First-principles data

1T-PtSe2 [P-3m1]
functional: r²SCAN+rVV10
Pt phonon band center: 143 1/cm
Se phonon band center: 177 1/cm

AgVP2Se6 [#1]
functional: r²SCAN+rVV10
Ag phonon band center: 52 1/cm
V phonon band center: 213 1/cm
P phonon band center: 374 1/cm
Se phonon band center: 141 1/cm

BiGaTeO6 [P312]
functional: r2SCAN
Bi phonon band center: 91 1/cm
Ga phonon band center: 235 1/cm
Te phonon band center: 257 1/cm
O phonon band center: 447 1/cm

Zn3In2Te6 [R3]
functional: r²SCAN+rVV10
Zn phonon band center: 132 1/cm
In phonon band center: 118 1/cm
Te phonon band center: 108 1/cm

Cs3AlO3 [#14]
functional: r2SCAN
Cs phonon band center: 66 1/cm
Al phonon band center: 458 1/cm
O phonon band center: 359 1/cm

CoMn4O8 [C2/m]
functional: r²SCAN+U
average phonon frequency: 404 1/cm
first-moment Debye temperature: 774 K
maximum phonon gap width Δω_max: 0 1/cm
zero-point vibrational energy (ZPVE): 75.1 meV per atom
specific heat cv at 298 K: 0.575 J/(g K)

La2N2Se [#15]
functional: r2SCAN
La phonon band center: 123 1/cm
N phonon band center: 459 1/cm
Se phonon band center: 135 1/cm

MnCu4Sn [F-43m]
functional: r2SCAN
Mn phonon band center: 131 1/cm
Cu phonon band center: 162 1/cm
Sn phonon band center: 111 1/cm

C15 LaNi2 [Fd-3m]
functional: r2SCAN
La phonon band center: 91 1/cm
Ni phonon band center: 149 1/cm

Bi10Te3 [#166]
functional: r²SCAN+rVV10
Bi phonon band center: 72 1/cm
Te phonon band center: 87 1/cm

Ca2LaInSe4 [P2/m]
functional: r²SCAN+rVV10
Ca phonon band center: 164 1/cm
La phonon band center: 102 1/cm
In phonon band center: 73 1/cm
Se phonon band center: 115 1/cm

Na3Sn2ClF6 [R-3c]
functional: r2SCAN
Na phonon band center: 194 1/cm
Sn phonon band center: 121 1/cm
Cl phonon band center: 102 1/cm
F phonon band center: 259 1/cm

wurtzite-stannite Ag2HgSnSe4
functional: r²SCAN+rVV10
Ag phonon band center: 74 1/cm
Hg phonon band center: 55 1/cm
Sn phonon band center: 138 1/cm
Se phonon band center: 143 1/cm

defect chalcopyrite MgGa2Se4
functional: r²SCAN+rVV10
Mg phonon band center: 248 1/cm
Ga phonon band center: 178 1/cm
Se phonon band center: 149 1/cm

Ba5Bi3O [#140]
functional: r²SCAN+rVV10
average phonon frequency: 96 1/cm
first-moment Debye temperature: 183 K
maximum phonon gap width Δω_max: 135 1/cm
zero-point vibrational energy (ZPVE): 17.8 meV per atom
specific heat cv at 298 K: 0.164 J/(g K)

BaZnO2 [#152]
functional: r2SCAN
Ba phonon band center: 101 1/cm
Zn phonon band center: 191 1/cm
O phonon band center: 345 1/cm